First-principles data

Within r2SCAN, a S interstitial defect in orthorhombic Hf<sub>2</sub>ZrNi<sub>4</sub>Si<sub>4</sub> (space group Immm) is found to have an E<sub>bind</sub> (single S interstitial) of -2.41 eV, an excess volume of the cell with one added S atom over the pristine cell of 18.4 Å³ and a change in total magnetization of the cell upon insertion of one S atom of 0.00 μB. A S interstitial defect in tetragonal ScNi<sub>4</sub>Ge<sub>2</sub> (space group P4<sub>2</sub>/mnm) was studied in r2SCAN, where its E<sub>bind</sub> (single S interstitial) equals -1.04 eV, its excess volume of the cell with one added S atom over the pristine cell equals 15.5 Å³ and its change in total magnetization of the cell upon insertion of one S atom equals 0.00 μB.